DFT results

a fit to the RPA's screening (on r2SCAN's bands) run on YGaO3 (R-3, rhombohedral) finished: range-separation parameter = 1.46 Å⁻¹
a fit to the RPA's screening (on r2SCAN's bands) run on In7AlAs8 (F-43m, cubic) finished: range-separation parameter = 1.16 Å⁻¹
a fit to the RPA's screening (on r2SCAN's bands) run on InGa3Sb4 (P-43m, cubic) finished: range-separation parameter = 1.13 Å⁻¹
a fit to the RPA's screening (on r2SCAN's bands) run on ZnAlSiN3 (I-42d, tetragonal) finished: range-separation parameter = 1.43 Å⁻¹
a fit to the RPA's screening (on r2SCAN's bands) run on CaY2BeO5 (Pna2_1, orthorhombic) finished: range-separation parameter = 1.48 Å⁻¹